DFT results

hybrid DFT (HSE06) gives monoclinic Na2Mn(SO4)2 (C2/c) a calculated smallest direct band-gap energy Eg,dir of 6.12 eV.

r2SCAN+rVV10 gives Tl4Sc3PaTe8 (R-3m) a formation energy of -0.98 eV per atom.

r2SCAN+rVV10 with HSE06 band edges gives a film of BaF2(111) on MgB7(001), lattice match 2 a VBM of BaF2 relative to MgB7 of -5.31 eV and a CBM of BaF2 relative to MgB7 of 1.37 eV.

DFT (r2SCAN) predicts that TbPdSn (Pnma) has a shear modulus of elasticity of 41 GPa and a tensile modulus of 108 GPa.

derived from the RPA on the spins' coupling (on r2SCAN+U's orbitals) predicts that orthorhombic iron phosphate (Cmcm) has an EFM − E_AFM for the lowest antiparallel configuration (RPA) of 12 meV per magnetic atom.

hybrid DFT (HSE06) predicts that monoclinic C6H6BClO2 (P2_1/c) has a calculated band gap of 4.71 eV.

r2SCAN+U gives triclinic MnNbO3 (P-1) a total magnetic moment per atom of 0.00 μ_B/atom.

r2SCAN+rVV10 gives ZnO(11-20) on top of SrWO4(001) a work of separation W_sep of 1.36 J/m2, a shortest interatomic distance across the interface of 2.00 angstrom and an interface dipole of 0.0959 eV.

DFT (r2SCAN) predicts that tetragonal LiBeP (P4/nmm) (absolute temperature 300 K) has a frequency ω at which the normalized cumulative κL reaches 50% of 146 1/cm and a frequency ω at which the normalized cumulative κL reaches 90% of 260 1/cm.

r2SCAN+rVV10 with HSE06 band edges predicts that Zr on Sc's site in ScI3 (R-3) has a spectral width of the emission at T = 300 K (h⁺ capture, initial q = 0) of 0.36 eV.

the RPA on the spins' coupling (on r2SCAN+U's orbitals) gives rhombohedral CaMoF6 (R-3) (remark: too small to rank the orders) a FM stabilisation energy in the random-phase approximation (RPA) of 0.0 meV per magnetic atom.

hybrid DFT (HSE06) predicts that orthorhombic LiSeH (Ama2) has a calculated smallest direct band-gap energy Eg,dir of 3.77 eV and a calculated fundamental gap including spin–orbit effects of 3.75 eV.

hybrid DFT (HSE06) gives Sr2RhTeO6 (C2/m) a highest Rh on-site moment magnitude within atom-centered spheres of 0.67 μ_B.

PBEsol+DMFT predicts that orthorhombic PtPdGe2 (Pmn2_1) (+1.5% isotropic strain within the (001) plane) has a max. long-lived d moment (PM state) of 0.019 μ_B, a maximum instantaneous local moment of a d shell of 0.776 μ_B and a quasiparticle mass renormalisation of 1.009.

r2SCAN+U predicts that triclinic Cs5Np2F12 (P-1) has a formation energy of -3.48 eV per atom.

r2SCAN with HSE06 band edges predicts that Ru on In2AsP(001) (remark: this method failed a lab check: a barrier's change between two contacts on one III–V crystal; this method failed a lab check: a barrier's change between two nitrides or other such compounds on Si or Ge) has an Ec − EF at the interface of 0.01 eV and an EF − Ev at the interface of 0.74 eV.

DFT (r2SCAN) predicts that tetragonal Sc5Si2Te (I4/mcm) has a Sc 3d PDOS per atom integrated over occupied states of 2.0, an EF-referenced center of mass of the occupied Sc 3d partial DOS of -1.62 eV, a Si 3p PDOS per atom integrated over occupied states of 3.3, an EF-referenced center of mass of the occupied Si 3p partial DOS of -2.67 eV, a Te 5s PDOS per atom integrated over occupied states of 1.7 and an EF-referenced center of mass of the occupied Te 5s partial DOS of -13.02 eV.

DFT (r2SCAN) predicts that trigonal HfZr3Ge2C2 (P3m1) has a V/N of 16.4 Å3/atom.

r2SCAN+D3(BJ) predicts that Ga2In2Te5Se (Cm) has an In-site bond length averaged over the 6 nearest neighbours of 2.941 angstrom.

DFT (r2SCAN) predicts that tetragonal ScRhCu2 (I4/mmm) has a Cu-site Vzz of 0.42 ×10²¹ V/m², a η of the EFG at Cu of 0.00, a magnitude of the Cu quadrupole coupling constant of 2.25 MHz and a max. NQR freq. (Cu) of 1.13 MHz.

hybrid DFT (HSE06) predicts that Cd3Mg2SeTe4 (I-4m2) has a calculated band gap of 1.91 eV.

the tool for HSE06 with many-body dispersion predicts that orthorhombic InAsSe (Pnma) (scheme: MBD-FI, parts: layers) has a HSE06 exfoliation energy without dispersion correction of 0.6 meV Å⁻².

DFT (r2SCAN) gives orthorhombic Fe14CoGa (Cmmm) a shear modulus of elasticity of 79 GPa and a tensile modulus of 206 GPa.

DFT (r2SCAN) gives orthorhombic YRuO3 (Pnma) a stiffness coefficient c44 of 49.7 GPa, a stiffness coefficient c55 of 109 GPa and a stiffness coefficient c66 of 89.6 GPa.

DFT (r2SCAN) predicts that hexagonal Nb2Ni3Al (P6_3/mmc) has an intensity reflection coefficient at 450 nm of 58 %, an intensity reflection coefficient at 550 nm of 60 %, an intensity reflection coefficient at 633 nm of 61 % and an intensity reflection coefficient at 650 nm of 61 %.

DFT (r2SCAN) predicts that the (001) surface of NdFeSi (P4/nmm) (ending in Nd over Si) has a γ_surf of 0.61 J/m2.

hybrid DFT (HSE06) predicts that electron carriers in cubic DyRh3C (Pm-3m) has a S (300 K, doping 1e+18 cm⁻³) of -6 μV/K, a S (300 K, doping 1e+19 cm⁻³) of -6 μV/K, a S (300 K, doping 1e+20 cm⁻³) of -7 μV/K and a S (300 K, doping 1e+21 cm⁻³) of -8 μV/K.

r2SCAN with HSE06 band edges predicts that P_i in tetragonal B2AsP (P-4m2) has a (0/−1) defect level above the top of the valence band of 0.96 eV and a (0/−1) defect level below the bottom of the conduction band of 0.85 eV.

DFT (r2SCAN) predicts that interstitial Mg in In2AlN3 (Cmc21) has a partial atomic volume of a single added Mg atom of 17.1 Å^3 and a ΔM_tot of the cell on adding one Mg atom of 0.00 μ_B.

DFT (r2SCAN) gives monoclinic Mg2Pt2Ga3 (C2/m) an ε2^inter(0.5 eV) of 42, an ε2^inter(0.75 eV) of 29, an ε2^inter(1 eV) of 28, an ε2^inter(1.25 eV) of 22, an ε2^inter(1.5 eV) of 20 and an ε2^inter(2 eV) of 18.

DFT (r2SCAN) predicts that hexagonal Mg4Pd2In (P6_3/mmc) has a σ_abs/V for a small spherical nanoparticle in water at λ = 400–700 nm of 16 μm²/μm³ and a σ_abs/V for a small spherical nanoparticle in water at λ = 700–1350 nm of 3.0 μm²/μm³.

DFT (r2SCAN) predicts that NaPaGeO5 (C2/c) has a Ge-site Vzz of -2.09 ×10²¹ V/m², a η of the EFG at Ge of 0.72, a magnitude of the Ge quadrupole coupling constant of 9.93 MHz and a max. NQR freq. (Ge) of 1.58 MHz.